Computed values

Compound; Symmetry; System; Functional; Remark; γ_surf [J/m²]
Nb2WCN2; P-6m2, No. 187; (11-20)-oriented surface, film 7.3 angstroms in thickness; DFT (PBEsol); -; 3.0
ditantalum carbide; Pnma, No. 62; (100)-oriented surface, Ta termination above C; r2SCAN meta-GGA; -; 3.9
InGaPAs; Pmm2; (010) surface, 18.3 Å film; HSE06 hybrid DFT; -; 0.6
LaPtGe2; Immm, No. 71; (150)-oriented surface; r2SCAN meta-GGA; -; 0.9
Ti5TaC6; C2/m, No. 12; (10-1)-oriented surface; r2SCAN meta-GGA; -; 1.7
KAs4O6(N3); P6/mmm, No. 191; (10-10)-oriented surface, half a plane of O termination above 2 As; r2SCAN meta-GGA; -; 0.4
NbV7S14; P-3, No. 147; (01-11)-oriented surface; r2SCAN meta-GGA; -; 0.5
Mg2Ni3Pt; R-3m, No. 166; (10-14)-oriented surface; r2SCAN meta-GGA; -; 1.8
VRu3Ge2; P-3m1, No. 164; (0001)-oriented surface; r2SCAN meta-GGA; -; 1.1
LiBe4H5(BH4)4; I4, No. 79; (103)-oriented surface; r2SCAN meta-GGA; perhaps lowered by a distortion; 0.0
Rh2O3(II)-type gallia; -; (210)-oriented surface; r2SCAN meta-GGA; -; 1.2
IrAsTe; P21/c, No. 14; (001)-oriented surface, film 12.4 angstroms in thickness; DFT (PBEsol); -; 1.0
terbium tritelluride; Cmcm, No. 63; (010)-oriented surface, 2 Te termination above Tb; r2SCAN+rVV10; -; 0.2
Mg13Al14; Im-3m, No. 229; (310)-oriented surface, Mg termination above Mg2Al2; r2SCAN meta-GGA; -; 0.8
HfGaAl2; I4/mmm, No. 139; (001)-oriented surface; r2SCAN meta-GGA; -; 1.8
monoclinic barium bismuth oxide; C2/m, No. 12; (20-1)-oriented surface, half a plane of Bi termination above 2 O; r2SCAN meta-GGA; -; 0.7
LiPd4Zn8; I4/mmm, No. 139; (100)-oriented surface; r2SCAN meta-GGA; perhaps lowered by a distortion; 1.1
SnIrTe; P21/c, No. 14; (010)-oriented surface; r2SCAN meta-GGA; -; 1.1
Au4Pb3; Cmcm, No. 63; (131)-oriented surface; r2SCAN meta-GGA; -; 0.6
ordered Hf0.5Ti0.5O2; P2/c, No. 13; (111)-oriented surface; r2SCAN meta-GGA; -; 1.4
Au3Ag2In4; P3m1, No. 156; (11-20)-oriented surface, film 9.0 angstroms in thickness; DFT (PBEsol); -; 0.8
Nb5Mo; P4/mmm, No. 123; (110)-oriented surface, film 4.6 angstroms in thickness; SOGGA; doubtful: it includes the strain energy of another functional's geometry; 2.6
Pb5Bi4Te5; Imm2; (010) surface; r2SCAN+rVV10; -; 0.3
hexagonal tripotassium bismuthide; P63/mmc, No. 194; (0001)-oriented surface, film 10.9 angstroms in thickness; HSE06 hybrid DFT; -; 0.2
Eu2Ge; Pnma; (100) surface, ending in Eu over Eu and 2 Ge; r2SCAN meta-GGA; -; 0.7
NbNi4P16; C2/c, No. 15; (001)-oriented surface, P termination above P and NiP; r2SCAN meta-GGA; -; 0.9
Ta5Ga3; I4/mcm, No. 140; (102)-oriented surface; r2SCAN meta-GGA; -; 2.5
CaY2ReIrH12; R3m, No. 160; (01-12)-oriented surface; r2SCAN meta-GGA; may be polar; 0.9
Ba6RuSn2; Fm-3m, No. 225; (111)-oriented surface; r2SCAN+rVV10; -; 0.4
Mo3B2; P4/mbm; (211) surface; r2SCAN meta-GGA; -; 2.9
Nb5Te4; I4/m; (100) surface; r2SCAN meta-GGA; -; 0.4
CuWO3F2; P21/m; (010) surface, ending in half a plane of Cu over OF; r2SCAN meta-GGA; -; 0.8